{"compound": "IrO2–3C-SiC (001) interface", "method": "r²SCAN", "specific interface energy γi [J/m²]": -3.67}